formula & space group & method & result \\
\hline
BaPbF4 & P4/mmm & DFT-r2SCAN & volume of the unit cell 111.1 Å³; number of formula units Z 1 \\
TcO3 & Pm-3m & DFT-PBEsol & unit cell volume 51.47 Å³; number of formula units Z 1 \\
Li2SiO3 & C2/m & DFT-PBE & volume of the conventional unit cell 186.2 Å³; number of formula units Z 4 \\
VSnS3Se & Ima2 & DFT-r2SCAN & unit cell volume 535.0 Å³; number of atoms in the cell 24; volume per atom 22.29 Å³ \\
Si7C & P-43m & GFN1-xTB (tight binding) & unit cell volume (8 atoms) 151.1 Å³ \\
Sn2GeSiO8 & Imm2 & DFT-PBEsol & unit-cell volume 249.8 Å³; number of formula units Z 2 \\
Ga5N3Se3 & Pmm2 & DFT-PBEsol & volume of the conventional unit cell 176.3 Å³; number of atoms in the cell 11 \\
PtCu5Ni & P1 & DFT-PBEsol & cell volume (7 atoms) 82.39 Å³; volume per atom 11.77 Å³ \\
MoIr2Co & Amm2 & DFT-r2SCAN & unit cell volume (Z = 4) 218.6 Å³ \\
Ta3WO8 & P2/m & DFT-PBE & unit cell volume 142.2 Å³; number of formula units Z 1 \\
Sn7C & Pm & HSE12s & volume of the unit cell (8 atoms) 234.4 Å³ \\
ordered Hf0.25Zr0.5Ti0.25O2 & Cmmm & DFT-PBE & conventional cell volume (24 atoms) 297.6 Å³ \\
ordered ZrSe1.5Te0.5 & P3m1 & r²SCAN+D3(BJ) & unit cell volume (6 atoms) 161.9 Å³ \\
LaCuAl3 & Fmm2 & r²SCAN+D3(BJ)-ATM+SOC & cell volume V (20 atoms) 386.9 Å³ \\
InAlS3 & Pnma & r²SCAN+rVV10 & conventional cell volume 456.6 Å³; number of formula units Z 4 \\
Chevrel-phase Mo3Te4 & - & DFT-PBEsol & unit cell volume (hexagonal axes, 42 atoms) 1038 Å³ \\